* Sr₂VWO₆ in Fm3̄m, cubic: HSE (remark: not the ground state) largest spin moment on one atom 2.161 μB